DFT results

At the r2SCAN with spin–orbit coupling level, GaCr2Te4 (Fd-3m) shows a m_L(Cr) with spins along the a direction of 0.010 Bohr magnetons and a m_L(Te) with spins along the a direction of 0.006 Bohr magnetons.
According to HSE06 with spin–orbit coupling, the CdSe/MgSTe (Te fraction 0.5625) heterojunction, pseudomorphic on Cd0.6875Mg0.3125Se(001) has a band offset CBM(MgS0.4375Te0.5625) − CBM(CdSe) of 1.52 eV, a band offset VBM(CdSe) − VBM(MgS0.4375Te0.5625) of -0.0493 eV, a calculated energy gap of CdSe of 1.38 eV and a calculated energy gap of MgS0.4375Te0.5625 of 2.84 eV.
According to r2SCAN shifted to the HSE06 gap, NH4LuP2O7 (P21/c) has a RI (long-wavelength limit) of 1.57, an optical permittivity ε_opt of 2.46, a refractive index n (λ = 589 nm) of 1.58, a long-wavelength birefringence of 0.016, a birefringence at a wavelength of 589 nm of 0.017 and a V_d of 75.
According to r2SCAN+DMFT at 600 K with a fixed double counting, orthorhombic Ti3Mo2Mn4Al3C6 (No. 63) (double counting: fixed, bands: r2scan, kelvin: 600) has a share of the density of states projected onto magnetic ions at the poorer gap edge in dynamical mean-field theory (0 if there is no gap or a wide band sets it) of 0.00 %.
At the r2SCAN+D3(BJ) level, 2H-SnS2 (No. 164) (uniaxial strain ε = -2% along [1-100]) shows an average volume per atom of 22.8 Å³ per atom.
According to r2SCAN with HSE06 band edges, a Cl substitutional on O (ClO) in triclinic NaPr(SeO4)2 (No. 2) (Wyckoff 2i, x = 0.27, y = 0.8, z = 0.98, at equilibrium with the decomposition phases) (remark: further charges may be stable) has a formation energy (charge +1, Fermi level at VBM) of -0.10 eV, a formation energy (charge 0, Fermi level at VBM) of 2.37 eV and a formation energy (charge -1, Fermi level at VBM) of 5.33 eV.
According to PET-OMat-S (machine-learned potential), V2ZrPd4Ge2Si2 (Immm) has a lowest optical phonon frequency at Γ (imaginary shown as negative) of 81.14 cm-1.
At the r2SCAN meta-GGA level, tetragonal LaBi2O4I(001) (No. 123) (terminated by a half-occupied layer of I over Bi) shows a mean in-plane tensile surface stress of 0.5 N/m.
At the r2SCAN meta-GGA level, tetragonal Y2AgSi2 (No. 127) shows an average Bader volume per Y atom of 16.1 Å^3, an average Bader volume per Ag atom of 25.1 Å^3 and an average Bader volume per Si atom of 23.6 Å^3.
At the r2SCAN+rVV10 level, hexagonal Sr5Bi3(10-11) (No. 193) (terminated by a half-occupied layer of Sr over Bi) shows an electron work function of 2.98 eV.
According to r2SCAN meta-GGA, orthorhombic VPd5 (No. 38) has a net magnetic moment μ of 0.00 μB per atom.
According to r2SCAN meta-GGA, orthorhombic GdReB4 (No. 55) has an elastic constant C44 of 200 GPa, an elastic constant C55 of 204 GPa and an elastic constant C66 of 218 GPa.
According to r2SCAN meta-GGA, monoclinic Ni3Rh2Pt4 (No. 12) has a Ni–Pt nearest-neighbor distance of 2.62 Å and a Rh–Pt nearest-neighbor distance of 2.62 Å.
At the PET-OMat-S (machine-learned potential) level, hexagonal MgGa2 (No. 191) shows a C44 of 11.22 GPa, a Voigt-Reuss-Hill Poisson ratio ν_VRH of 0.445, a v_L (polycrystal) of 3.370 km s⁻¹, a polycrystalline shear wave velocity of 1.058 km s⁻¹ and a θ_D from elastic constants of 134.4 K.
At the r2SCAN with spin–orbit coupling level, orthorhombic YbIn2Se4 (No. 66) (remark: The undoped crystal's own electrons and holes change the coefficient by 10 μV/K or more up to 10²¹ per cm³ at 300 K, up to 10²¹ at 600 K and up to 10²¹ at 900 K, and the second set's often at heavier doping and lower temperature too. Those values, of which some even have their sign reversed, hang on the overlap, and on giving electrons and holes the same relaxation time. r2SCAN can close a real gap. HSE06 gives these bands a gap of 0.88 eV; The holes are so heavy that they may hop rather than move in bands, which the calculation assumes) shows a Seebeck coefficient at zero doping and 300 K with 1/τ(E) ∝ DOS(E) of -92 μV K⁻¹, a Seebeck coefficient at zero doping and 600 K with 1/τ(E) ∝ DOS(E) of -81 μV K⁻¹ and a Seebeck coefficient at zero doping and 900 K with 1/τ(E) ∝ DOS(E) of -66 μV K⁻¹.
At the r2SCAN meta-GGA level, trigonal RhPdBi2 (No. 164) shows an ε″ (interband, 0.5 eV) of 55, an ε″ (interband, 0.75 eV) of 53, an ε″ (interband, 1 eV) of 50, an ε″ (interband, 1.25 eV) of 33, an ε″ (interband, 1.5 eV) of 20 and an ε″ (interband, 2 eV) of 16.